Computed values

When LaMg$_4$Ag$_2$ [P4$_2$/mnm, tetragonal] is calculated with r²SCAN+rVV10, the density is 4.72 g/cm³, the energy above competing phases is -4 meV/atom, the cohesive energy is 2.74 eV/atom and the states at Fermi level is 0.47 per eV per atom.

When CsCa(N$_3$)$_3$·H$_2$O [P$\bar{1}$, triclinic] is calculated with r2SCAN, the density is 2.49 g/cm³, the energy above competing phases is 206 meV/atom and the cohesive energy is 4.20 eV/atom.

We ran r²SCAN+U on V$_4$O$_9$ [C2/m, monoclinic] and found that its density is 3.14 g/cm³ and its energy above competing phases is 7 meV/atom. In the lab, V4O9 (orthorhombic, Pnma) shows a density of 3.77 g/cm³ (X-ray density).

When GeSbAs2 [Cm] is calculated with PBEsol, the density is 6.346 g/cm³, the mean distance to the nearest neighbour is 2.568 Å, the lattice constant a is 7.408 Å, the lattice constant b is 3.859 Å, the lattice constant c is 6.729 Å and the β of the conventional cell is 110.5 °.

We ran r2SCAN on Nb$_2$WO$_8$ [Pmmn, orthorhombic] and found that its density is 5.37 g/cm³, its energy above competing phases is 10 meV/atom and its cohesive energy is 6.63 eV/atom.

We ran r²SCAN+D3(BJ) on CaBi$_4$O$_6$Br$_2$ [I4/mmm, tetragonal] and found that its density is 7.826 g/cm³, its mean distance to the nearest neighbour is 2.393 Å, its lattice constant a is 3.904 Å, its lattice constant c is 31.51 Å and its mean distance from the Ca site to its 8 nearest neighbours is 2.442 Å.

When amorphous SnGaInO$_x$ (Sn:Ga:In = 66:18:16) is calculated with r²SCAN+rVV10 (remark: a learned potential made the glass), the density is 6.437 g/cm³, the Young's modulus is 125.486 GPa, the mean coordination of the cations is 5.616, the mean bond length is 2.053 Å and the formation energy is -1.789 eV/atom.

When BaTa$_3$Zn$_5$ [P$\bar{3}$m1, trigonal] is calculated with r2SCAN, the density is 8.95 g/cm³, the energy above competing phases is 41 meV/atom, the cohesive energy is 3.83 eV/atom and the states at Fermi level is 0.57 per eV per atom.

When NbZrTi2O8 [P422] is calculated with r2SCAN, the density is 5.440 g/cm³, the mean distance to the nearest neighbour is 1.921 Å, the lattice constant a is 5.069 Å, the lattice constant c is 4.845 Å and the mean distance from the Nb site to its 8 nearest neighbours is 2.169 Å.

When CrP2O7 [P21/c] is calculated with r²SCAN+U, the density is 3.08 g/cm³ and the energy above competing phases is 23 meV/atom.

We ran r2SCAN on Al4B6O15 [R3] and found that its density is 2.80 g/cm³, its energy above competing phases is -6 meV/atom and its cohesive energy is 6.65 eV/atom.

When ZnCd$_3$S$_4$ [I$\bar{4}$2m, tetragonal] is calculated with r2SCAN, the density is 4.633 g/cm³, the mean distance to the nearest neighbour is 2.420 Å, the lattice constant a is 5.758 Å, the lattice constant c is 11.47 Å and the mean distance from the Zn site to its 4 nearest neighbours is 2.346 Å.